MgAlAsSe in Pmn21 | DD-r²SCANH with spin-orbit coupling | energy by which the lowest direct gap exceeds the band gap with the DD-r2SCANH functional: 0.00 eV
BaTi$_8$O$_{16}$ in I$\bar{4}$, #82 | r²SCAN+U | number of 5p electrons per barium atom in filled states: 5.9 | VBM-referenced center of mass of the occupied Ba 5p partial DOS: -13.53 eV | number of 3d electrons per titanium atom in filled states: 1.9 | VBM-referenced center of mass of the occupied Ti 3d partial DOS: -5.54 eV | number of 2p electrons per oxygen atom in filled states: 4.9 | VBM-referenced center of mass of the occupied O 2p partial DOS: -5.05 eV
Y0.125Ca0.875TiO3 in Pnma, random alloy | r²SCAN+U | V/N: 11 A^3/atom
Hg$_3$MgS$_2$Se$_2$ in Cmm2, #35 | PBEsol | isotropic shear modulus μ (Hill approximation): 14.57 GPa | isotropic Young's modulus in the Voigt–Reuss–Hill (VRH) scheme: 40.08 GPa | Poisson's ratio (Voigt–Reuss–Hill average): 0.376 | longitudinal wave speed c$_L$ in a polycrystal: 3.314 km s⁻¹ | v$_t$ (polycrystal): 1.479 km s⁻¹ | Θ$_D$ (elastic): 166.8 K
MgZn2Te3 in Cc, electrons | HSE06 + spin-orbit coupling | maximum power factor divided by relaxation time at room temperature with a Seebeck coefficient magnitude of at least 100 μV/K: 1.5 ×10¹⁰ W/(m K² s)
TiMnNiGa in F$\bar{4}$3m, #216 | r2SCAN | number of 3d electrons per titanium atom in filled states: 3.0 | barycentre of the filled part of the Ti 3d band referenced to the Fermi energy: -2.22 eV | number of 3d electrons per manganese atom in filled states: 5.8 | barycentre of the filled part of the Mn 3d band referenced to the Fermi energy: -2.51 eV | number of 3d electrons per nickel atom in filled states: 8.8 | barycentre of the filled part of the Ni 3d band referenced to the Fermi energy: -2.54 eV
InTeS in Cmcm, #63 | r²SCAN+rVV10 | electronic density of states N(E$_F$) with SO coupling: 0.16 per eV per atom
La$_2$YAl$_3$ in Cmmm, #65 | r2SCAN | interband imaginary permittivity ε″ at 0.5 eV: 7.3 | interband imaginary permittivity ε″ at 0.75 eV: 20 | interband imaginary permittivity ε″ at 1 eV: 35 | interband imaginary permittivity ε″ at 1.25 eV: 46 | interband imaginary permittivity ε″ at 1.5 eV: 42 | interband imaginary permittivity ε″ at 2 eV: 25